Calculated properties

SnCd2GeN4 in I-4, No. 82 was studied in r²SCAN, where its conventional cell volume equals 228.6 Å³ and its number of formula units Z equals 2.

Cr2WNbN2 in P4mm, No. 99 was studied in PET-OMat-S (machine-learned potential), where its unit cell volume (6 atoms) equals 66.25 Å³.

Within PBEsol, Li2NaSb in R3m, No. 160 is found to have a unit cell volume (hexagonal axes) of 293.8 Å³ and a number of formula units Z of 3.

Within PBEsol, ZrTiSi in P4/nmm is found to have a unit-cell volume (6 atoms) of 102.9 Å³.

AlLuB2O6 in C2/c, No. 15 was studied in r²SCAN, where its cell volume (40 atoms) equals 338.0 Å³ and its volume per atom equals 8.450 Å³.

Within r²SCAN, SnY3Li3S8 in R-3m, No. 166 is found to have a unit cell volume (hexagonal axes, 45 atoms) of 965.7 Å³.

Sn2V in Fddd, No. 70 was studied in PBEsol, where its volume of the conventional unit cell (48 atoms) equals 942.7 Å³.

Within PBE+D3(BJ), germanium monophosphide in C2/m, No. 12 is found to have a unit-cell volume (Z = 12) of 473.4 Å³ and a volume per atom of 19.73 Å³.

Within r2SCAN0, caesium hexafluorophosphate in P63/mmc, No. 194 is found to have a unit cell volume of 268.3 Å³ and a number of formula units Z of 2.

antifluorite dirubidium sulfide was studied in PET-OMAD-S (machine-learned potential), where its conventional cell volume equals 451.7 Å³, its number of atoms in the cell equals 12 and its volume per atom equals 37.65 Å³.

Sn5C3Ge2 in Imm2 was studied in r²SCAN, where its unit-cell volume equals 408.5 Å³ and its number of atoms in the cell equals 20.

PtSeS in P3m1 was studied in r2SCAN+D3(BJ), where its unit cell volume (Z = 3) equals 178.5 Å³ and its volume per atom equals 19.83 Å³.

PtLaAs in P63/mmc, No. 194 was studied in r2SCAN+SOC, where its unit cell volume (6 atoms) equals 135.2 Å³.

Within PBEsol, OsRu3P2O10 in C2/m, No. 12 is found to have a unit cell volume (32 atoms) of 362.9 Å³ and a volume per atom of 11.34 Å³.

Within r²SCAN, VCu2AgTe4 in P-42m, No. 111 is found to have a unit cell volume (8 atoms) of 223.1 Å³.

Within SevenNet-l3i5 (machine-learned potential), AuCs2O4 in I4/mmm, No. 139 is found to have a volume of the unit cell (Z = 2) of 274.8 Å³ and a volume per atom of 19.63 Å³.